First-principles data

According to DFT (r2SCAN), the (110) surface of TiCoB3 (Cmcm) (ending in Ti over Co) has a work function Φ of 3.94 eV.
At the r2SCAN+rVV10 with HSE06 band edges level, Pm-3m ScAl3 (110) on top of Pmc21 AlInN2 (100) [wurtzite (11-20)] (remark: this method failed a lab check: a barrier's change between two metals on one substrate) shows a Schottky barrier to the conduction band of 0.53 eV and a Schottky barrier to the valence band of 1.98 eV.
According to r2SCAN+rVV10, tetragonal Ga2TeS4 (I4/m, #87) (for T = 300 K) has a force from third-order IFCs as % of that from second-order IFCs at classical thermal displacements of 16, a four-phonon scattering as a percentage of all scattering of heat-carrying phonons of 6 and a coherence contribution to lattice thermal conductivity in percent of 2.
According to r2SCAN+U, cubic EuAmZrTiO6 (F-43m, #216) has a size of the spin moment per europium atom with spin-orbit interaction included of 6.77 Bohr magnetons, a size of the spin moment per americium atom with spin-orbit interaction included of 6.24 Bohr magnetons, a size of the spin moment per titanium atom with spin-orbit interaction included of 0.18 Bohr magnetons and a total spin magnetic moment with spin-orbit coupling of 13.83 μB per formula unit.
According to DFT-PBEsol, tetragonal Sr2Cu (I4/mmm, #139) has a G_Hill of 12.11 GPa, a Hill Young's modulus EH of 30.57 GPa, a C11 of 46.93 GPa, a C12 of 10.47 GPa, a C13 of 10.41 GPa and a C33 of 37.46 GPa.
At the r2SCAN+rVV10 level, RbTl2HoCl6 (R3) shows an electron density-of-states effective mass of 2.8 m_0, an effective DOS Nc (T = 300 K) of 1.2e+20 cm⁻³, a ΔE to next CB of 0.26 eV, an effective mass of holes of 3.9 m_0, a hole DOS mass mdh of 3.7 m_0 and a valence-band effective DOS at 300 K of 1.8e+20 cm⁻³.
According to r2SCAN+rVV10, monoclinic Tl3Sr2UTe6 (C2/m, #12) has a B0 of 29 GPa.
At the r2SCAN+rVV10 level, monoclinic K2CaSn2S4 (C2/m, #12) shows an average volume per atom of 29.7 Å³ per atom.
According to DFT (r2SCAN), tetragonal Nb4NiBi2 (I4/mcm, #140) has a DOS at the Fermi level (SOC included) of 0.89 per eV per atom.
According to DFT (r2SCAN), La2PdGa7 (P-4m2) has a mean Bader basin volume V_Bader of La of 22.9 Å3, a mean Bader basin volume V_Bader of Pd of 21.6 Å3 and a mean Bader basin volume V_Bader of Ga of 18.8 Å3.
At the hybrid DFT (HSE06) level, hexagonal SiP2O7 (silicon diphosphate) (P63/m, #176) shows a theoretical smallest direct gap of 8.19 eV and a theoretical electronic band gap Eg with SOC included of 8.18 eV.
According to DFT (r2SCAN), monoclinic Tm3Cu4Sn4 (C2/m, #12) (remark: metallic, and in good metals electrons carry most of the heat) has a B/G ratio of 1.77, a speed of sound (longitudinal) of 4.19 km/s, a transverse wave speed cT of 2.38 km/s, a mean sound velocity vm of 2.64 km/s, a Debye temperature of 290 K and a minimum phonon thermal conductivity of 0.68 W m-1 K-1.
At the DFT (r2SCAN) level, cubic Mg6Ga2N (Fm-3m, #225) shows a stiffness matrix element C11 of 79.1 GPa, a stiffness matrix element C12 of 50.4 GPa and a stiffness matrix element C44 of 48.3 GPa.
At the DFT-PBEsol level, cubic CoF3 (cobaltic fluoride) (Pm-3m, #221) shows a C12 of 22.32 GPa, a C44 of 30.24 GPa, a maximum local spin moment of 2.515 Bohr magnetons, a Poisson's ratio (Hill) of 0.262, a polycrystalline longitudinal elastic wave velocity vl of 6.495 km/s and a transverse sound velocity vt of the polycrystalline aggregate of 3.686 km/s. In experiments on CoF3 (R-3c), the ordered moment is 4.4 μB (for Co, 4.2 K).
At the DFT (r2SCAN) level, tetragonal Ni6InAs (P4/mmm, #123) shows a volume-normalised absorption cross-section of a small spherical particle in water over 400–700 nm of 20 μm²/μm³ and a volume-normalised absorption cross-section of a small spherical particle in water over 700–1350 nm of 2.7 μm²/μm³.
According to DFT (r2SCAN), orthorhombic DyMnAl (Imma, #74) (remark: 4f moments left out) has a magnetic moment of 0.00 Bohr magnetons per atom.
At the PBEsol+SOC level, Cu3Au-type VIr3 shows a (1/ρ)(dρ/dT) at 300 K of 0.37 % per K, a 77 K resistivity of 1.8 μΩ·cm, a resistivity of a 8 nm nanowire along the most favorable of the three axes at 300 K of 27 μΩ·cm, a current-weighted carrier mean free path ℓ (300 K) of 9.1 nm, a Drude relaxation time at 300 K of 13 fs and a Wiedemann–Franz electronic thermal conductivity at 300 K of 56 W m-1 K-1.
According to DFT (r2SCAN), hexagonal Mo4ZnAlC2 (P-6m2, #187) has a modulus of rigidity (G) of 119 GPa, a Young's modulus of elasticity of 299 GPa, a transverse contraction ratio of 0.25, a volumetric mass density of 7.86 g/cc, a bulk modulus of 201 GPa and a universal elastic anisotropy index of 0.26.
According to DFT (r2SCAN), tetragonal Sr2ScPt7P3 (I-4m2, #119) has a stiffness matrix element C11 of 224 GPa, a stiffness matrix element C12 of 109 GPa, a stiffness matrix element C13 of 118 GPa, a stiffness matrix element C33 of 242 GPa, a stiffness matrix element C44 of 77.1 GPa and a stiffness matrix element C66 of 43.6 GPa.
According to r2SCAN+U, orthorhombic Mn2(HPO3)F2 (Pnma, #62) has an avg. spin mag. moment per Mn (own + induced) of 5 Bohr magnetons.
At the DFT (r2SCAN) level, orthorhombic Cu4IrO4 (Pmm2, #25) (remark: the magnetic order is undecided) shows a largest local moment of 0.60 Bohr magnetons, a magnetisation μ0M of 0.02 T, a magnitude of the spin polarisation P at the Fermi energy of 12 % and an energy gain of the FM state over the most stable alternative spin configuration of -29 meV per magnetic atom.
At the DFT (r2SCAN) level, PdPt4B (C2/c) shows a DOS(EF) of 0.67 per eV per atom.
At the r2SCAN+rVV10 level, orthorhombic La3AsS6 (Cmc21, #36) shows a per-atom electron population of the occupied La(5d) states of 1.7, a per-atom electron population of the occupied La(4f) states of 0.2, a mean energy of the filled lanthanum 4f states measured from the valence band edge of -1.31 eV, a per-atom electron population of the occupied As(4s) states of 1.8, a mean energy of the filled arsenic 4s states measured from the valence band edge of -10.29 eV and a per-atom electron population of the occupied As(4p) states of 2.6.
According to r2SCAN+rVV10 shifted to the HSE06 gap, C12H8CuN2O4 (C2/c) has a real part of the refractive index at 589 nm with the electric field 28° off the a axis of 1.50, a refractive index for 589 nm light polarised parallel to the b-axis of 1.91 and a refractive index at 589 nm at 30° to the c axis of 1.96.
According to DFT (r2SCAN), a dilute Cu solute in Ba2Ir3O9 (I23) (remark: it replaces Ir; with a chemical potential of -0.7 eV for the replaced atom) has a heat of solution ΔH_sol from the pure element of 0.67 eV.
At the SevenNet-0 (machine-learned potential) level, hexagonal Y5Zn3 (P63/mcm, #193) (remark: without LO-TO splitting) shows a highest-frequency Γ mode without LO–TO splitting of 156 cm⁻¹.
At the DFT (r2SCAN) level, tetragonal LaPdGa2Al (I-4m2, #119) shows a modulus of rigidity (G) of 40.7 GPa, a Young's modulus of elasticity of 107 GPa, a transverse contraction ratio of 0.31, a volumetric mass density of 6.94 g/cc, a bulk modulus of 94.3 GPa and a universal elastic anisotropy index of 0.20.
At the r2SCAN+rVV10 level, triclinic C9H11Cu2N15 (P-1, #2) shows a distance to the convex hull of 306 meV per atom, a cohesive energy Ec of 4.61 eV atom⁻¹ and a volumetric mass density of 1.98 g/cc.
At the DFT (r2SCAN) level, tetragonal Y5Si2B8 (P4/mbm, #127) shows a B0 of 129 GPa.
At the DFT (r2SCAN) level, monoclinic Ag6Au2Se3S (C2, #5) shows a principal EFG component Vzz at the S site of 2.61 ×10²¹ V/m², a ηQ(S) of 0.07, a magnitude of e²qQ/h at the S site of 4.37 MHz and a highest NQR transition frequency for S of 2.19 MHz.
According to hybrid DFT (HSE06), tetragonal TaW5Mo2 (I4/mmm, #139) has a lowest ω_opt(Γ) (< 0 if imaginary) of 131.0 cm⁻¹.
At the r2SCAN+SOC level, valence-band holes in monoclinic Sb2O5 (antimonic oxide) (C2/c, #15) (remark: The undoped crystal's own electrons and holes change the coefficient by 10 μV/K or more up to 10¹⁸ per cm³ at 900 K, and the second set's often at heavier doping and lower temperature too. Those values hang on the gap, and on giving electrons and holes the same relaxation time. r2SCAN usually makes a gap too narrow. HSE06 gives these bands a gap of 2.34 eV) shows a peak thermoelectric power factor per relaxation time at 300 K of 16 ×10¹⁰ W/(m K² s), a peak thermoelectric power factor per relaxation time at 600 K of 24 ×10¹⁰ W/(m K² s) and a peak thermoelectric power factor per relaxation time at 900 K of 26 ×10¹⁰ W/(m K² s).